Calculated properties

* monoclinic La2CuAlO6 [P21/c]: r²SCAN+U maximum local magnetic moment 0.87 μ_B, volume magnetization μ0M 0.00 T, ferromagnetic stabilization energy relative to the lowest competing magnetic order -223 meV per magnetic atom
* monoclinic V4O9 [C2/m]: r²SCAN+D4 (remark: the magnetic order is undecided) maximum local magnetic moment 0.69 μ_B, volume magnetization μ0M 0.15 T, absolute spin polarisation at the Fermi level 100 %, ferromagnetic stabilization energy relative to the lowest competing magnetic order 0.0 meV per magnetic atom